Computed values

formula	space group	case	theory	remark	result
Sr2PdTiO6	I4/m	electrons	r2SCAN + spin-orbit coupling	The undoped crystal's own electrons and holes change the coefficient by 10 μV/K or more up to 10¹⁸ per cm³ at 900 K, and the second set's often at heavier doping and lower temperature too. Those values hang on the gap, and on giving electrons and holes the same relaxation time. r2SCAN usually makes a gap too narrow. HSE06 gives these bands a gap of 2.27 eV	S (900 K, doping 1e+18 cm⁻³) -556 μV K⁻¹; S (900 K, doping 1e+19 cm⁻³) -501 μV K⁻¹; S (900 K, doping 1e+20 cm⁻³) -310 μV K⁻¹; S (900 K, doping 1e+21 cm⁻³) -128 μV K⁻¹
diamond cubic silicon	#227	defect pair of nitrogen on a lattice site and sulfur on a lattice site (NSi–SSi)	HSE06	-	binding energy E_b (isolated defects minus complex) for N(Si) (q = 0) + S(Si) (q = +1) ⇌ (N(Si)-S(Si)) (q = +1) 2.73 eV; binding energy E_b (isolated defects minus complex) for N(Si) (q = 0) + S(Si) (q = 0) ⇌ (N(Si)-S(Si)) (q = 0) 2.58 eV
Cs2Cu2Si8O19	#11	-	r2SCAN+U	-	nearest-neighbour bond length d(Si–O) 1.58 angstrom; nearest-neighbour bond length d(Cu–O) 1.90 angstrom; nearest-neighbour bond length d(Cs–O) 3.12 angstrom
Na2PbI4	Cmmm	Na vacancy, in the growth that favours it most	r2SCAN+rVV10 with HSE06 band edges	further charges may be stable	energy of defect formation with the Fermi level at the gap centre 0.39 eV
CuMn2O4	Imma	-	r2SCAN+U	-	μ_0M_s 1.09 T
cubic Li2S(111)/β-BaO2H2(001) heterojunction	-	-	r2SCAN+rVV10 with HSE06 band edges	-	valence band discontinuity ΔE_v (positive if higher in Li2S) 1.59 eV; conduction band discontinuity ΔE_c (positive if higher in Li2S) -0.561 eV
Sr3RuO6	R-3	-	r2SCAN	-	√⟨u_c²⟩ of Sr at 298 K 0.097 angstrom; √⟨u_⊥c²⟩ of Sr at 298 K 0.082 angstrom; √⟨u_c²⟩ of Ru at 298 K 0.076 angstrom; √⟨u_⊥c²⟩ of Ru at 298 K 0.066 angstrom; √⟨u_c²⟩ of O at 298 K 0.101 angstrom; √⟨u_⊥c²⟩ of O at 298 K 0.091 angstrom
ZrP2S6	Fdd2	-	r2SCAN+rVV10	-	maximum phonon wavenumber 619 cm-1
HgZn3STe3	#156	-	LDA	-	formation energy per atom -0.28 eV atom⁻¹
TiNbVW	F-43m	-1.5% biaxial strain in the (001) plane	PET-OMAD-S (machine-learned potential)	-	V/N 15.3 A^3/atom
Pt3RhSe8	R-3m	-	r2SCAN+rVV10	-	exfoliation energy normalised by in-plane area 28.9 meV Å⁻²; per-atom exfoliation energy 114 meV/atom; exfoliation energy from a more stable stacking 38.0 meV Å⁻²; monolayer DOS at E_F 0.84 per eV per atom; work function of the layer 5.85 eV
CoFe3In3SnO12	#186	-	r2SCAN+U	-	shear modulus 72 GPa; E 191 GPa
Y3Cu2Ga7	R-3m	-	r2SCAN	-	DOS at the Fermi level 0.30 per eV per atom
KNa5H4F2	#8	-	PBEsol	-	static dielectric constant κ 9.0
Tl2Cr3S6	#12	-	r2SCAN	-	Tl 6s orbital occupancy per atom 1.8; occupied Tl 6s band center relative to the Fermi level -4.65 eV; Tl 6p orbital occupancy per atom 1.0; Cr 3d orbital occupancy per atom 4.7; occupied Cr 3d band center relative to the Fermi level -2.12 eV; S 3p orbital occupancy per atom 4.6
YSc2Cu4Si4	Immm	-	r2SCAN	-	Y-4d N(E_F) per eV per Y atom 0.42; Sc-3d N(E_F) per eV per Sc atom 0.35; Cu-3d N(E_F) per eV per Cu atom 0.079; Si-3p N(E_F) per eV per Si atom 0.16
CdHg3Te4	I-42m	at 3 GPa	r2SCAN	-	V/N 33.2 A^3/atom
P3121 BiPO4(0001) on R3m InSe(0001)	-	-	r2SCAN+rVV10	-	interfacial work of separation 0.278 J/m^2; minimum interfacial distance 2.99 angstrom; potential step due to the interface dipole 0.373 eV
tetragonal BaCu2O2(001)/orthorhombic SrHfO3(010)	-	-	r2SCAN+rVV10	-	interfacial work of separation 2.53 J/m^2; minimum interfacial distance 2.00 angstrom; potential step due to the interface dipole -0.81 eV
Nb2Fe3Ga	#194	-	r2SCAN	-	shear modulus 86.7 GPa; E 221 GPa; ν 0.28; ρ 8.43 g/cc; inverse volume compressibility 164 GPa; elastic anisotropy (universal index) 0.66
double perovskite Sr2YbIrO6	-	-	r2SCAN	-	⟨q_Bader⟩(Sr) 1.63 e; ⟨q_Bader⟩(Yb) 2.06 e; ⟨q_Bader⟩(Ir) 2.07 e; ⟨q_Bader⟩(O) -1.23 e
AuSbO3	#12	-	r2SCAN + spin-orbit coupling	The undoped crystal's own electrons and holes change the coefficient by 10 μV/K or more up to 10²⁰ per cm³ at 300 K, up to 10²⁰ at 600 K and up to 10²¹ at 900 K, and the second set's often at heavier doping and lower temperature too. Those values, of which some even have their sign reversed, hang on the overlap, and on giving electrons and holes the same relaxation time. r2SCAN can close a real gap. HSE06 gives these bands a gap of 0.44 eV	intrinsic thermopower at 300 K -12 μV K⁻¹; intrinsic thermopower at 600 K -26 μV K⁻¹; intrinsic thermopower at 900 K -33 μV K⁻¹
BaCoP2O7	#2	-	r2SCAN+U	-	elastic tensor component C11 179 GPa; elastic tensor component C12 38.1 GPa; elastic tensor component C13 46.7 GPa; elastic tensor component C22 67.7 GPa; elastic tensor component C23 28.4 GPa; elastic tensor component C33 139 GPa
cubic BaMoO3(100)/InSe(0001) [P-6m2]	-	-	r2SCAN+rVV10	this method failed a lab check: work of separation	interfacial work of separation 0.70 J/m^2
Ba2Ac2Te5	Cmce	-	r2SCAN+rVV10	-	electric field gradient (EFG) V_zz at barium nuclei -7.05 ×10²¹ V/m²; EFG asymmetry (Ba) 1; Ba quadrupolar coupling constant C_Q (absolute value) 40.2 MHz; highest zero-field quadrupole resonance frequency of the Ba nuclei 23.2 MHz; electric field gradient (EFG) V_zz at actinium nuclei 5.10 ×10²¹ V/m²; EFG asymmetry (Ac) 0.24
Er2GaTe	#63	-	r2SCAN	-	cutoff MFP giving half of the total lattice thermal conductivity at 300 K by the BTE with the r2SCAN meta-GGA 43.4 nm; τ_4ph⁻¹/τ_tot⁻¹ for heat-carrying modes (r2SCAN-BTE, T = 300 K) 6.9 %
Cs2RbV3F12	P-1	-	r2SCAN+U	-	calculated band gap E_g 1.71 eV
zinc sulfide	-	interstitial antimony diffusion, zinc-blende, q = -1	r2SCAN	In r2SCAN a form with the displaced host atom further from the guest, or the host further rearranged, lies up to 0.2 eV below the lowest compact form; this method missed its lab check	E_m (3D) 0.47 eV
HfZrRhCu	#38	-	r2SCAN	-	interband imaginary permittivity ε″ at 0.5 eV 93; interband imaginary permittivity ε″ at 0.75 eV 60; interband imaginary permittivity ε″ at 1 eV 41; interband imaginary permittivity ε″ at 1.25 eV 37; interband imaginary permittivity ε″ at 1.5 eV 28; interband imaginary permittivity ε″ at 2 eV 17
Mn3Ge	P63/mmc	(10-11) surface, 6.0 Å film	r2SCAN	doubtful	surface energy γ 1.41 J/m^2
Ag2Pd14Te9	#87	-	r2SCAN	-	electric field gradient (EFG) V_zz at silver nuclei -5.06 ×10²¹ V/m²; EFG asymmetry (Ag) 0.00
Ni2PdS4	#227	-	r2SCAN	-	bulk modulus B 118 GPa